DFT-PBEsol predicts that BaBr3 (P-1) has a lowest Γ-point phonon frequency excluding acoustic modes (imaginary reported as negative) of 42.26 cm-1, an average electronic part of the relative permittivity of 3.979 and a static refractive index n(0) averaged over directions of 1.995.

DFT (r2SCAN) gives AlNbO4 (P2/c, no. 13) (+1% biaxial strain in the (100) plane) a lowest Γ-point phonon frequency excluding acoustic modes (imaginary reported as negative) of 151.6 cm-1, an average electronic part of the relative permittivity of 4.634 and a static refractive index n(0) averaged over directions of 2.153.

DFT (r2SCAN) predicts that BaNi2P2 (I4/mmm, no. 139) (at 1.5 GPa) has a lowest Γ-point phonon frequency excluding acoustic modes (imaginary reported as negative) of 101.4 cm-1.

DFT (r2SCAN) predicts that ordered Sn0.9Si0.1 (R3m, no. 160) has a lowest Γ-point phonon frequency excluding acoustic modes (imaginary reported as negative) of 28.34 cm-1.

DFT-PBEsol gives Mg2SeTe (P4/mmm) (+3.38% shear strain between [100] and [001]) a lowest Γ-point phonon frequency excluding acoustic modes (imaginary reported as negative) of 33.98 cm-1.

DFT (r2SCAN) predicts that NaIn3P2Te2 (P-4m2) (on the lattice of NaIn3P2Se2) has a lowest Γ-point phonon frequency excluding acoustic modes (imaginary reported as negative) of -26.73 cm-1.

MACE-MPA-0 (machine-learned potential) gives La2Zn2AsSbO2 (P4mm, no. 99) (+1.6% biaxial strain in the (001) plane) a lowest Γ-point phonon frequency excluding acoustic modes (imaginary reported as negative) of 49.25 cm-1.

rVV10 gives Sb4S5 (P21, no. 4) a lowest Γ-point phonon frequency excluding acoustic modes (imaginary reported as negative) of 25.30 cm-1.

DFT (r2SCAN) predicts that ordered In0.25Al0.75As (I-42m, no. 121) has a lowest Γ-point phonon frequency excluding acoustic modes (imaginary reported as negative) of 84.25 cm-1, a mean κ_lat (T = 300 K) of 27.90 W/(m·K), a κ_ph(300 K) perpendicular to the c axis of 29.27 W/(m·K), a c-axis lattice thermal conductivity at 300 K of 25.15 W/(m·K) and a directionally averaged lattice thermal conductivity at 300 K without isotope scattering of 27.98 W/(m·K).

PET-OMat-S (machine-learned potential) predicts that Mn3Sn2Al (Cmmm, no. 65) (remark: not the ground state) has a lowest Γ-point phonon frequency excluding acoustic modes (imaginary reported as negative) of 104.7 cm-1.

DFT-PBEsol predicts that VNi6Bi (P4/mmm, no. 123) (-1% biaxial strain in the (001) plane) has a lowest Γ-point phonon frequency excluding acoustic modes (imaginary reported as negative) of 36.72 cm-1.

hybrid DFT (HSE06) gives LiK2BiF6 (R-3, no. 148) a lowest Γ-point phonon frequency excluding acoustic modes (imaginary reported as negative) of -25.28 cm-1.

DFT (r2SCAN) gives ScMn2Si2 (I4/mmm, no. 139) (on the lattice of ErMn2Si2) (remark: doubtful) a lowest Γ-point phonon frequency excluding acoustic modes (imaginary reported as negative) of 170.6 cm-1.

DFT-PBEsol gives Rb2AgBiCl6 (Fm-3m, no. 225) a lowest Γ-point phonon frequency excluding acoustic modes (imaginary reported as negative) of -51.24 cm-1.

GFN1-xTB (tight binding) predicts that NbPt2S5Se (P3m1) (remark: doubtful: it relaxed to a cell whose proportions differ from the given one's by over 8%) has a lowest Γ-point phonon frequency excluding acoustic modes (imaginary reported as negative) of -102.5 cm-1.

DFT-PBEsol predicts that RbPtO6I (P312, no. 149) (on the lattice of KPtO6I) has a lowest Γ-point phonon frequency excluding acoustic modes (imaginary reported as negative) of 89.23 cm-1, an average electronic part of the relative permittivity of 4.322, a static refractive index n(0) averaged over directions of 2.079 and a signed birefringence (n_ε − n_ω) of -0.619.

PET-MAD-S 1.6 (machine-learned potential) gives Si3Ge2Sn (I-4m2) (-1.2% uniaxial strain along [001]) a lowest Γ-point phonon frequency excluding acoustic modes (imaginary reported as negative) of 70.85 cm-1, a mean κ_lat (T = 300 K) of 26.23 W/(m·K), a κ_ph(300 K) perpendicular to the c axis of 31.63 W/(m·K) and a directionally averaged lattice thermal conductivity at 300 K without isotope scattering of 28.95 W/(m·K).

DFT (r2SCAN) gives Nb3B4 (Immm, no. 71) (-2.4% biaxial strain in the (100) plane) a lowest Γ-point phonon frequency excluding acoustic modes (imaginary reported as negative) of 199.8 cm-1.

DFT-PBEsol predicts that MgTiO3 (Pnma, no. 62) (on the lattice of MgSiO3) has a lowest Γ-point phonon frequency excluding acoustic modes (imaginary reported as negative) of -97.64 cm-1.

hybrid DFT (HSE06) predicts that B2 MnPd (Pm-3m) (+2.4% biaxial strain in the (001) plane) (remark: not the ground state) has a lowest Γ-point phonon frequency excluding acoustic modes (imaginary reported as negative) of 184.0 cm-1.

DFT-PBEsol predicts that CuAg3 (Pm-3m, no. 221) has a lowest Γ-point phonon frequency excluding acoustic modes (imaginary reported as negative) of 115.2 cm-1.

r2SCAN+D3(BJ) predicts that MgBr2 (R-3m, no. 166) has a lowest Γ-point phonon frequency excluding acoustic modes (imaginary reported as negative) of 95.46 cm-1, a mean κ_lat (T = 300 K) of 4.508 W/(m·K), a κ_ph(300 K) perpendicular to the c axis of 6.336 W/(m·K) and a directionally averaged lattice thermal conductivity at 300 K without isotope scattering of 4.552 W/(m·K).

PBEsol+U predicts that delafossite LaCuO2 (R-3m, no. 166) (-1.2% biaxial strain in the (0001) plane) has a lowest Γ-point phonon frequency excluding acoustic modes (imaginary reported as negative) of 116.8 cm-1.

HSE12 gives C15 NbCo2 (Fd-3m) a lowest Γ-point phonon frequency excluding acoustic modes (imaginary reported as negative) of -54.49 cm-1.